First-principles data

crystal  symmetry  theory  colour CIELAB (L*)  colour CIELAB (a*)  colour CIELAB (b*)  colour CIELAB (C*)
tetragonal AlIrSr  P4/nmm, tetragonal  r²SCAN  78  2  0.00  2
hexagonal Rh3Ba5  P63/mcm, hexagonal  r²SCAN  76  0.00  1  1
ScRuCuZn  Pmmm  r²SCAN  80  1  3  3
orthorhombic Al6Cu6Y  Immm, orthorhombic  r²SCAN  80  0.00  2  2
tetragonal ZnNi6Ti  P4/mmm, tetragonal  r²SCAN  86  -1  1  2
orthorhombic BiIn6Mg5  Immm, orthorhombic  r²SCAN  94  0.00  1  1
monoclinic AgCuSr3  C2/m, monoclinic  r²SCAN  84  -1  7  7
orthorhombic Al2Ti  Cmmm, orthorhombic  r²SCAN  79  -1  7  8
orthorhombic Al5IrNiSr  Imm2, orthorhombic  r²SCAN  78  2  6  7
hexagonal Zn4AgTi  P6/mmm, hexagonal  r²SCAN  74  3  7  7
rhombohedral Bi2YLa  R-3m, rhombohedral  r²SCAN+rVV10  69  1  -1  1
monoclinic Au4Y3Si2  C2/m, monoclinic  r²SCAN  78  1  13  13
tetragonal PuCe2O4Te  P4/mmm, tetragonal  r²SCAN+U  56  -2  2  2
monoclinic RuMo  C2/m, monoclinic  r²SCAN  85  1  1  2
monoclinic Al3Ru2La3  C2/m, monoclinic  r²SCAN  79  1  2  2
rhombohedral Ga2Ir7Sr3  R-3m, rhombohedral  r²SCAN  84  2  2  3